Simulation summary

compound	space group	case	method	result
monoclinic Pt5Ba2B4	No. 12	-	r2SCAN	field gradient Vzz (Ba) -6.92 ×10²¹ V/m²; field gradient's asymmetry (Ba) 0.56; quadrupole coupling size (Ba) 39.5 MHz; highest NQR line (Ba) 20.7 MHz
hexagonal GaOs6Mn	No. 187	-	MACE-MPA-0 (machine-learned potential)	energy of formation 0.2 eV per atom
As2TeSe2	R-3m	-	r2SCAN+rVV10	net moment 0.0 μB per atom
monoclinic Au5Sr4Ge3	No. 8	-	r2SCAN	nearest neighbours (Au–Ge) 2.61 Å; nearest neighbours (Au–Au) 2.80 Å; nearest neighbours (Sr–Au) 3.13 Å; nearest neighbours (Sr–Ge) 3.21 Å
monoclinic Ni3Pt4Co2Fe3	No. 10	-	PBEsol	volume 12 Å³ per atom
tetragonal Bi2Eu2RbCs	No. 99	-	r2SCAN+rVV10	electron density of states mass 0.51 m_e; effective density of conduction states at 300 K 9.1e+18 per cm³; distance to the next conduction band of its spin 0.10 eV; distance to the conduction bottom of the other spin 0.00 eV; hole mass 49 m_e; hole density of states mass 36 m_e
trigonal Sn7Nb10	No. 162	Ga replacing Sn (6-fold site), site fraction 1/14	HSE06	density of states within about 0.4 eV of the Fermi level 0.469 states/eV per atom
orthorhombic SnPb3Te4	No. 65	-	GFN1-xTB (tight binding)	volume 29 Å³ per atom